DFT results

According to r²SCAN+U+rVV10, monoclinic MnSn5Br12 [C2/m, No. 12] has an electron effective mass along the a axis of 0.35 m0 and an electron effective mass along the b axis of 0.35 m0.

According to r2SCAN, rhombohedral ordered Rb0.5Na0.5GaH4 [R-3, No. 148] has an electron effective mass in the ab plane of 0.59 m0 and a m_e* along c of 0.95 m0.